DFT results

Crystal  Symmetry  Functional  Result
trigonal Nb6CN2  P-31m  PBEsol+DMFT  linear specific heat coefficient γ 8.640 mJ/(mol K²)
cubic intermetallic MgNi4Sn  F-43m  r2SCAN  energy above hull (E_hull) 61 meV/atom; cohesive energy of the solid 4.04 eV atom⁻¹; density of states at the Fermi level 1.00 per eV per atom; bare Sommerfeld coefficient 14.16 mJ/(mol K²); theoretical density 7.98 g/cm3; formation energy E_f calculated with spin–orbit coupling (SOC) -0.111 eV atom⁻¹
orthorhombic copper indium selenide Cu3InSe6  Cmmm  PBEsol+DMFT  linear specific heat coefficient γ 11.52 mJ/(mol K²)
rhombohedral CaC2S2O6F6  R-3  r2SCAN+rVV10  molar heat capacity at constant volume at 50 K 87 J/(mol K); molar heat capacity at constant volume at 100 K 139 J/(mol K); molar heat capacity at constant volume at 200 K 218 J/(mol K); molar heat capacity at constant volume at 298 K 270 J/(mol K); molar heat capacity at constant volume at 600 K 357 J/(mol K); molar heat capacity at constant volume at 1000 K 394 J/(mol K)